{"compound": "Ca2SrNP", "space_group": "#123", "method": "PBEsol+D3(BJ)", "cell volume [Å³]": 106.0, "number of atoms in the cell": 5}
{"compound": "Sc5SiSe4", "space_group": "#87", "method": "DFT (r2SCAN)", "cell volume [Å³]": 409.6, "number of atoms in the cell": 20, "volume per atom [Å³]": 20.48}
{"compound": "Li4OI2", "space_group": "P-6", "method": "DFT-PBE", "cell volume (7 atoms) [Å³]": 151.8, "volume per atom [Å³]": 21.68}
{"compound": "H4FeNiO4", "space_group": "#10", "method": "DFT (LDA)", "cell volume (10 atoms) [Å³]": 70.42}
{"compound": "PdMoTe4", "space_group": "#14", "method": "DFT (r2SCAN)", "cell volume [Å³]": 293.4, "number of atoms in the cell": 12}
{"compound": "RhBaGe3", "space_group": "#107", "method": "DFT-PBE", "cell volume (Z = 2) [Å³]": 216.4, "volume per atom [Å³]": 21.64}
{"compound": "ZrPt6Si6", "space_group": "P6/mmm", "method": "DFT-PBEsol", "cell volume (Z = 1) [Å³]": 199.9, "volume per atom [Å³]": 15.38}
{"compound": "ZnGeAsSb", "space_group": "#9", "method": "PET-MAD-S 1.6 (machine-learned potential)", "cell volume [Å³]": 405.5, "number of atoms in the cell": 16}
{"compound": "NaTlI2", "space_group": "#123", "method": "RPBE", "cell volume [Å³]": 159.0, "number of formula units Z": 1}
{"compound": "IrRh3K4O8", "space_group": "#166", "method": "DFT (r2SCAN)", "cell volume (hexagonal axes, 48 atoms) [Å³]": 607.2}
{"compound": "Ga3Sb2As", "space_group": "I-4m2", "method": "PET-OMAD-S (machine-learned potential)", "cell volume (Z = 2) [Å³]": 318.0}
{"compound": "KC", "space_group": "#189", "method": "DFT (r2SCAN)", "cell volume (12 atoms) [Å³]": 285.0, "volume per atom [Å³]": 23.75}